First-principles data

Mn$_{4}$SrO$_{8}$ (space group C2/m, No. 12); r²SCAN+U; hole effective mass at 8 degrees from the crystallographic a direction 0.92 m_0; hole mass along the b-axis 2.5 m_0; hole effective mass at 8 degrees from the direction perpendicular to the ab plane 6.7 m_0
Tl4Pm3ErS8 (space group R-3m); r²SCAN+rVV10; effective hole mass parallel to the ab plane 0.54 m_0; c-axis hole effective mass 0.21 m_0
RaZnCO$_{3}$F$_{2}$ (space group P6$_{3}$/m, No. 176); r²SCAN; effective hole mass parallel to the ab plane 46 m_0; c-axis hole effective mass 26 m_0
Sn$_{2}$P$_{2}$Se$_{6}$ (space group Pc, No. 7); r²SCAN+rVV10; hole effective mass at 16 degrees from the direction perpendicular to the ab plane 0.48 m_0; hole mass along the b-axis 0.93 m_0; hole effective mass at 16 degrees from the crystallographic a direction 2.9 m_0
LuOHSe (space group P2$_{1}$/m, No. 11); r²SCAN; hole mass along the b-axis 0.33 m_0; a-axis hole mass m$_{h}$,a 0.91 m_0; hole effective mass perpendicular to the ab plane 30 m_0
IrK$_{3}$O$_{4}$ (space group I4/mmm, No. 139); r²SCAN; effective hole mass parallel to the ab plane 12 m_0; c-axis hole effective mass 4.4 m_0
C$_{9}$H$_{6}$O$_{4}$ (space group P2$_{1}$/c, No. 14); r²SCAN+rVV10; a-axis hole mass m$_{h}$,a 2.5 m_0; hole mass along the b-axis 48 m_0
SnPt$_{2}$Ti$_{2}$Ge (space group Pm, No. 6); r²SCAN; hole mass along the b-axis 1.0 m_0; hole effective mass at 9° from the normal to the bc plane 1.3 m_0; m* of holes at 9° from the c-axis 1.6 m_0
AgMoO$_{6}$P (space group P2$_{1}$/c, No. 14); r²SCAN; m* of holes at 7° from the c-axis 2.7 m_0; hole mass along the b-axis 21 m_0; hole effective mass at 7° from the normal to the bc plane 38 m_0
Sm$_{5}$Pm$_{3}$N$_{8}$ (space group R-3m, No. 166); r²SCAN; effective hole mass parallel to the ab plane 0.44 m_0; c-axis hole effective mass 0.45 m_0
Np$_{2}$TlCs$_{3}$Se$_{6}$ (space group C2/m, No. 12); r²SCAN+rVV10; m* of holes at 2° from the c-axis 0.99 m_0; hole mass along the b-axis 1.0 m_0; hole effective mass at 2° from the normal to the bc plane 28 m_0
C$_{8}$H$_{9}$F$_{8}$N$_{4}$NiSb (space group P4/nmm, No. 129); r²SCAN+rVV10; effective hole mass parallel to the ab plane 15 m_0